First-principles data

CaAg8Zn15Ga8S32 [I-4] by r2SCANh → magnetic moment per formula unit 0.00 μB
L10 NiPt by DFT (PBEsol) → magnetic moment per formula unit 1.02 μB
KBeMnF6 [P21/m] by PBE+U → magnetic moment per formula unit 0.00 μB
ZrVSe4 [C2/m] by rVV10 → magnetic moment per formula unit 1.11 μB
RuNi3Cu4 [Cmm2] by r2SCAN meta-GGA (remark: another spin order may be lower) → magnetic moment per formula unit 3.17 μB
MnRu3Ge4 [R3] by DFT (PBEsol) (remark: another spin order may be lower) → magnetic moment per formula unit 2.56 μB
Ir3Ga [Fm-3m] by LAK (remark: another spin order may be lower) → magnetic moment per formula unit 2.94 μB
K2MnTe2 [Ibam] by r2SCAN+rVV10 → magnetic moment per formula unit 0.00 μB
AgSb2As [P4mm] by r2SCAN meta-GGA → magnetic moment per formula unit 0.00 μB
Sc5Se4 [I4/m] by r2SCAN+rVV10 (remark: the magnetic order is undecided) → magnetic moment per formula unit 0.00 μB
KNiNpSe3 [P21/m] by r2SCAN+rVV10 → magnetic moment per formula unit 0.00 μB
Nd4Ti4O9Se5 [P4/mmm] by r2SCAN meta-GGA (remark: 4f moments left out) → magnetic moment per formula unit 0.00 μB